Calculated properties

r2SCAN run on Sr2PCl [R-3m, rhombohedral] finished: conventional cell volume (hexagonal axes) = 360.8 Å³, number of atoms in the cell = 12
PET-MAD-S 1.6 (machine-learned potential) run on RbW2O6 [Fd-3m, cubic] finished: conventional cell volume = 1091 Å³, number of formula units Z = 8
LDA run on Cd2Ga2S5 [P-3m1, trigonal] finished: conventional cell volume = 184.5 Å³, number of formula units Z = 1, volume per atom = 20.50 Å³
PBEsol run on V2CuGa [P4/mmm, tetragonal] finished: conventional cell volume = 50.89 Å³, number of atoms in the cell = 4